tetragonal Ta2W2Al in I4/mmm by DFT (r2SCAN) -> calculated band gap 0.00 eV
monoclinic AgSeF5 in Cc by hybrid DFT (HSE06) -> calculated band gap 5.51 eV